{"compound": "W2Ti3O12", "space_group": "Pbcn", "method": "r2SCAN meta-GGA", "c-axis hole mass mh,c [mₑ]": 3.2, "hole effective mass along b [mₑ]": 3.3, "hole effective mass along the a axis [mₑ]": 8.0}